- Hg2SeTe in R3m, no. 160: DFT (LDA) unit cell volume (hexagonal axes) 372.0 Å³, number of formula units Z 3
- NaK2Cl3 in I4/mmm: DFT-r2SCAN unit cell volume (Z = 2) 341.2 Å³
- Ca3Cu2Zn2P4 in P-3m1, no. 164: PET-OMat-S (machine-learned potential) unit cell volume (11 atoms) 208.1 Å³
- HfTiZr4In4 in P4/m, no. 83: DFT-r2SCAN unit cell volume 225.9 Å³, number of formula units Z 1, volume per atom 22.59 Å³